First-principles data

Task: estimate the r2SCAN+rVV10 shifted to the HSE06 gap result for Cs2Ag2ZrTe4 (C222).
Answer: theoretical absorption onset energy minus bandgap 0.54 eV, photon energy at which the direct absorption coefficient reaches 10 μm⁻¹ 2.80 eV, absorption coefficient at 589 nm from direct transitions 0.00 per μm and η_max of an ideal 0.5 μm thick solar cell (direct transitions only) 10.4 %

Q: What does DFT (r2SCAN) give for LaEu2Rh (Cmcm)?
A: The magnitude of the Eu quadrupole coupling constant is 131 MHz, the highest nuclear quadrupole resonance frequency of europium is 38.9 MHz, the electric field gradient V_zz at Rh is -13.0 ×10²¹ V/m² and the Rh-site field-gradient asymmetry parameter is 0.37.

Q: What does DFT (r2SCAN) give for LaCu2Sb2 (Cmcm)?
A: The worst-axis resistivity scaling figure of merit ρ_0 × λ is 153 ×10⁻¹⁶ Ω m².

Q: What does DFT (r2SCAN) give for a (0 1 1)-oriented Rb2BeH4 surface (Pnma)?
A: The surface energy per unit area is 0.3 J/m^2.

Q: What does r2SCAN with HSE06 band edges give for largely disordered AgBa on a ZrO2 substrate (remark: a learned potential made the glass; doubtful)?
A: The p-type SBH is 4.373 eV.

Q: What does r2SCAN+rVV10 give for amorphous Si59N36C5 at 2.618 g/cm³ (remark: a learned potential made the glass)?
A: The k_min(300 K) in the Cahill-Pohl model is 1.4 W/(m·K), the Cahill minimum lattice thermal conductivity κ_min at high temperature is 1.8 W/(m·K), the longitudinal sound velocity is 8.76 km/s and the transverse elastic wave velocity is 5.18 km/s.

Q: What does DFT (r2SCAN) give for CaScSn2 (Amm2)?
A: The heat of formation is -0.6 eV atom⁻¹.

Task: estimate the DFT (r2SCAN) result for SrMgF4 (Cmcm).
Answer: rate of change of the band gap with pressure 124 meV/GPa, theoretical change in band gap per unit volumetric strain -6.58 eV, theoretical volume deformation potential of the minimum direct band gap -6.89 eV and bulk modulus (K) 53.2 GPa

Q: What does hybrid DFT (HSE06) give for HfCuGa (P-6m2)?
A: The C33 is 212.8 GPa, the C44 is 104.8 GPa, the Poisson's ratio (Voigt–Reuss–Hill average) is 0.224, the v_L (polycrystal) is 4.869 km/s, the transverse elastic wave velocity in the polycrystal is 2.905 km/s and the θ_D^el is 377.3 K.

Task: estimate the r2SCAN+U result for Mn5SnO8 (P1).
Answer: effective hole mass parallel to a 1.2 mₑ and hole mass 17° off the (010) normal 19 mₑ

Task: estimate the DD-RSH-CAM result for In substituting for Cd in ordered Mg0.2Cd0.8Se (I-4).
Answer: trap level E_t − E_v (0/+1) 2.49 eV and donor ionization energy (0/+1) 0.02 eV

Q: What does AMSET without the carriers' screening of phonons (r2SCAN's bands fitted to HSE06's, with spin-orbit coupling) give for Mg3N2 (Ia-3)?
A: The AMSET hole drift mobility at T = 900 K is 1 cm²/(V s), the maximum p-type power factor at 900 K from AMSET is 6.0 μW/(cm K²), the S (AMSET, p = 10¹⁹ cm⁻³, T = 900 K) is 652 uV/K, the dimensionless figure of merit at 900 K, optimized over hole concentration, for an assumed phonon thermal conductivity is 0.50, the μ_h (AMSET, 900 K, second-best axis) is 1 cm²/(V s) and the inverse hole lifetime due to polar phonons in the impurity-free crystal at 900 K is 263.7 per ps.

Q: What does DFT (r2SCAN) give for a (0001)-oriented BaGe2B6 surface (R3m) (remark: may be polar)?
A: The surface energy per unit area is 1.0 J/m^2.

Q: What does CCSD(T) embedded in RPA+ give for V_Li migration in rocksalt LiI (singly negative)?
A: The migration barrier for a nearest-neighbor hop of 4.26 Å is 0.27 eV.

Task: estimate the DFT (r2SCAN) result for LaIrSn5 (P4/mmm).
Answer: electric field gradient V_zz at La 4.41 ×10²¹ V/m², La-site field-gradient asymmetry parameter 0.00, magnitude of the La quadrupole coupling constant 22.0 MHz and highest nuclear quadrupole resonance frequency of lanthanum 4.71 MHz

Q: What does DFT (r2SCAN) give for La2Cu2Au (C2/m)?
A: The DOS at E_F is 0.75 per eV per atom.

Task: estimate the r2SCAN+SOC result for Sn substituting for Mo in MoN (P3m1) (site fraction 1/18).
Answer: substitution energy E_sub 3.5 eV

Task: estimate the DFT (r2SCAN) result for Pd5P2 (C2/c).
Answer: electric field gradient V_zz at P 1.91 ×10²¹ V/m² and P-site field-gradient asymmetry parameter 0.37

Q: What does DFT (r2SCAN) give for Sc4OsGa3 (P4/mmm)?
A: The lightness in the CIE L*a*b* color space is 80, the redness (a*) is 0.00, the colour coordinate b* is 0.00 and the chroma in the CIE L*a*b* colour space is 0.00.

Q: What does DFT (r2SCAN) give for IrGe4 (Ccce)?
A: The wavelength of the dip in R(λ) is 440 nm and the R at the reflectance dip is 51 %.

Task: estimate the DD-r2SCANH result for CsErCdTe3 (Cmcm) (remark: 4f levels left out).
Answer: theoretical E_gap 2.5 eV

Task: estimate the HISS result for C6H16O14 (P-1).
Answer: theoretical E_gap 7.7 eV

Task: estimate the DFT (r2SCAN) result for Ca3Th2ZrN6 (C2/m).
Answer: heat of formation -1.6 eV atom⁻¹

Q: What does DFT (r2SCAN) give for AcPa2NpO8 (I-4m2)?
A: The m_n* parallel to the (001) plane is 2.4 mₑ and the conduction-band effective mass along c is 4.0 mₑ.